First-principles data

r²SCAN run on Am₂O₂Cl (P3̄m1) finished: Am 6d contribution to N(E_F) in states per eV per Am atom = 0.15, Am 5f contribution to N(E_F) in states per eV per Am atom = 2.47, O 2p contribution to N(E_F) in states per eV per O atom = 0.17, Cl 3p contribution to N(E_F) in states per eV per Cl atom = 0.057
r2SCAN+rVV10 run on Y₆GeBi₂Te₃ (C2/m) finished: E_F-referenced center of mass of the occupied Te 5p partial DOS = -4.25 eV
r2SCAN shifted to the HSE06 gap run on Na₂NpHfN₄ (P2/m) finished: calculated E_onset − E_g = 0.56 eV, optical absorption edge at 10 μm⁻¹ (direct transitions only) = 2.88 eV, absorption coefficient at 589 nm from direct transitions = 0.00 per μm, ideal PCE at 0.5 μm absorber thickness (direct transitions only) = 10.2 %
SevenNet-0 (machine-learned potential) run on Fe₄ZrSi₃ (P4/mmm) finished: lowest ω_opt(Γ) (< 0 if imaginary) = 88.58 cm-1
r²SCAN run on Sr₂Ag₃Ga (Fmmm) finished: Sr 4d contribution to N(E_F) in states per eV per Sr atom = 0.69, Ag 4d contribution to N(E_F) in states per eV per Ag atom = 0.060, Ga 4s contribution to N(E_F) in states per eV per Ga atom = 0.055, Ga 4p contribution to N(E_F) in states per eV per Ga atom = 1.78
r²SCAN run on K₄OsO₄ (C2/m) finished: Weiss temperature θ_W = -5.4 K
r²SCAN run on Ta2Pd9Ag (P4/mmm) finished: real relative permittivity (n² − k²) at 633 nm = 7.9, imaginary part of the dielectric function at 633 nm = 42
HSE06+SOC run on TaIrSi (Pnma) finished: undoped Seebeck coefficient at 300 K = -3 μV K⁻¹, undoped Seebeck coefficient at 600 K = -6 μV K⁻¹, undoped Seebeck coefficient at 900 K = -8 μV K⁻¹
r²SCAN run on Pd₁₃Si₂ (P1̄) finished: incompressibility = 162 GPa
r2SCAN+rVV10 run on Mg7SBr12 (R-3) finished: EFG V_zz (S) = -0.51 ×10²¹ V/m², η_Q(S) = 0.00, S NQCC (absolute value) = 0.858 MHz, maximum sulfur nuclear quadrupole resonance (NQR) frequency = 0.429 MHz
HSE run on CaMg6VO8 (P4/mmm) finished: size of the largest magnetic moment inside any vanadium atomic sphere = 2.23 μ_B
r2SCAN+rVV10 run on CsTl(SH)₂ (I4/m) finished: normalized first moment of the occupied H 1s projected density of states about the VBM = -4.40 eV, S 3p orbital occupancy per atom = 4.8, normalized first moment of the occupied S 3p projected density of states about the VBM = -1.66 eV
HSE run on m-HfO₂, pair made of a vacant O site and W substituting for Hf finished: (1+/0) CTL above the VBM = 3.73 eV, (1+/0) CTL below the CBM = 1.95 eV, (0/1−) CTL above the VBM = 4.65 eV, (0/1−) CTL below the CBM = 1.03 eV, (1−/2−) CTL above the VBM = 4.85 eV, (1−/2−) CTL below the CBM = 0.84 eV
r2SCAN with HSE06 band edges run on CaZnSi₂O₆ clinopyroxene, Li substituting for Zn (remark: further charges may be stable) finished: photoluminescence linewidth at 300 K for recombination of a conduction-band electron with the defect in charge state 0 = 0.80 eV
r²SCAN run on VMn₂Pd₆ (Fmmm) finished: V 3d orbital occupancy per atom = 3.7, E_F-referenced center of mass of the occupied V 3d partial DOS = -1.88 eV, Mn 3d orbital occupancy per atom = 5.5, E_F-referenced center of mass of the occupied Mn 3d partial DOS = -3.13 eV, Pd 4d orbital occupancy per atom = 9.4, E_F-referenced center of mass of the occupied Pd 4d partial DOS = -2.96 eV
r²SCAN run on Fe₅Co (Cmmm), (110) surface plane, outermost layer a half layer of Fe, subsurface Fe, Fe and Co finished: E_vac − E_F = 4.21 eV